HSE06 + SOC run on BaB₂S₄ (No. 9), electrons in the conduction band finished: peak relaxation-time-normalized power factor at 300 K = 7.7 ×10¹⁰ W/(m K² s), peak relaxation-time-normalized power factor at 600 K = 15 ×10¹⁰ W/(m K² s), peak relaxation-time-normalized power factor at 900 K = 20 ×10¹⁰ W/(m K² s)
r2SCAN + SOC run on Tl2PbZrS4 (C2/c), electrons (remark: The undoped crystal's own electrons and holes change the coefficient by 10 μV/K or more up to 10¹⁸ per cm³ at 900 K, and the second set's often at heavier doping and lower temperature too. Those values hang on the gap, and on giving electrons and holes the same relaxation time. r2SCAN usually makes a gap too narrow. HSE06 gives these bands a gap of 1.19 eV) finished: (S²σ/τ)_max at T = 600 K subject to abs(S) ≥ 100 μV/K = 7.2 ×10¹⁰ W/(m K² s)
HSE06 + SOC run on Al₂SiO₅ (No. 58), holes finished: peak relaxation-time-normalized power factor at 300 K = 9.9 ×10¹⁰ W/(m K² s), peak relaxation-time-normalized power factor at 600 K = 18 ×10¹⁰ W/(m K² s), peak relaxation-time-normalized power factor at 900 K = 19 ×10¹⁰ W/(m K² s)
r2SCAN + SOC run on Bi₃NbO₇ (No. 20), holes finished: peak relaxation-time-normalized power factor at 300 K = 15 ×10¹⁰ W/(m K² s), peak relaxation-time-normalized power factor at 600 K = 19 ×10¹⁰ W/(m K² s), peak relaxation-time-normalized power factor at 900 K = 19 ×10¹⁰ W/(m K² s)
HSE06 + SOC run on Al₂SiSe (No. 122), electrons in the conduction band finished: (S²σ/τ)_max at T = 300 K subject to abs(S) ≥ 100 μV/K = 6.4 ×10¹⁰ W/(m K² s)
HSE06 + SOC run on delafossite AgRhO2 (R-3m), holes finished: peak relaxation-time-normalized power factor at 300 K = 29 ×10¹⁰ W/(m K² s), peak relaxation-time-normalized power factor at 600 K = 65 ×10¹⁰ W/(m K² s), peak relaxation-time-normalized power factor at 900 K = 86 ×10¹⁰ W/(m K² s)
r2SCAN + SOC run on CdZn₃Se₄ (No. 38), holes finished: peak relaxation-time-normalized power factor at 300 K = 6.8 ×10¹⁰ W/(m K² s), peak relaxation-time-normalized power factor at 600 K = 22 ×10¹⁰ W/(m K² s), peak relaxation-time-normalized power factor at 900 K = 43 ×10¹⁰ W/(m K² s)
HSE06 + SOC run on SrCaAs₂O₇ (No. 2), electrons in the conduction band finished: peak relaxation-time-normalized power factor at 300 K = 2.8 ×10¹⁰ W/(m K² s), peak relaxation-time-normalized power factor at 600 K = 7.7 ×10¹⁰ W/(m K² s), peak relaxation-time-normalized power factor at 900 K = 14 ×10¹⁰ W/(m K² s)
r2SCAN + SOC run on Ca₃P₆O₆N₈ (No. 147), electrons in the conduction band finished: (S²σ/τ)_max at T = 300 K subject to abs(S) ≥ 100 μV/K = 4.0 ×10¹⁰ W/(m K² s)
HSE06 + SOC run on SrSnF₄ (No. 129), holes finished: peak relaxation-time-normalized power factor at 300 K = 23 ×10¹⁰ W/(m K² s), peak relaxation-time-normalized power factor at 600 K = 36 ×10¹⁰ W/(m K² s), peak relaxation-time-normalized power factor at 900 K = 43 ×10¹⁰ W/(m K² s)
HSE06 + SOC run on GaNbO₄ (No. 82), holes (remark: The holes are so heavy that they may hop rather than move in bands, which the calculation assumes) finished: peak relaxation-time-normalized power factor at 300 K = 25 ×10¹⁰ W/(m K² s), peak relaxation-time-normalized power factor at 600 K = 32 ×10¹⁰ W/(m K² s), peak relaxation-time-normalized power factor at 900 K = 32 ×10¹⁰ W/(m K² s)
HSE06 + SOC run on Zn₂Sn₃O₈ (No. 12), holes finished: peak relaxation-time-normalized power factor at 300 K = 22 ×10¹⁰ W/(m K² s), peak relaxation-time-normalized power factor at 600 K = 39 ×10¹⁰ W/(m K² s), peak relaxation-time-normalized power factor at 900 K = 44 ×10¹⁰ W/(m K² s)
r2SCAN + SOC run on CaHfGeO5 (C2/c), electrons finished: peak relaxation-time-normalized power factor at 300 K = 2.8 ×10¹⁰ W/(m K² s), peak relaxation-time-normalized power factor at 600 K = 7.5 ×10¹⁰ W/(m K² s), peak relaxation-time-normalized power factor at 900 K = 13 ×10¹⁰ W/(m K² s)
r2SCAN + SOC run on Sr2SnS3 (Immm), electrons finished: peak relaxation-time-normalized power factor at 300 K = 29 ×10¹⁰ W/(m K² s), peak relaxation-time-normalized power factor at 600 K = 75 ×10¹⁰ W/(m K² s), peak relaxation-time-normalized power factor at 900 K = 110 ×10¹⁰ W/(m K² s)
r2SCAN + SOC run on CaPo (No. 225), holes (remark: The undoped crystal's own electrons and holes change the coefficient by 10 μV/K or more up to 10¹⁸ per cm³ at 900 K, and the second set's often at heavier doping and lower temperature too. Those values hang on the gap, and on giving electrons and holes the same relaxation time. r2SCAN usually makes a gap too narrow. HSE06 gives these bands a gap of 1.21 eV) finished: peak relaxation-time-normalized power factor at 300 K = 4.0 ×10¹⁰ W/(m K² s), peak relaxation-time-normalized power factor at 600 K = 11 ×10¹⁰ W/(m K² s), peak relaxation-time-normalized power factor at 900 K = 19 ×10¹⁰ W/(m K² s)
HSE06 + SOC run on TaSe₃ (No. 11), electrons in the conduction band finished: peak relaxation-time-normalized power factor at 300 K = 3.0 ×10¹⁰ W/(m K² s), peak relaxation-time-normalized power factor at 600 K = 5.7 ×10¹⁰ W/(m K² s), peak relaxation-time-normalized power factor at 900 K = 5.6 ×10¹⁰ W/(m K² s)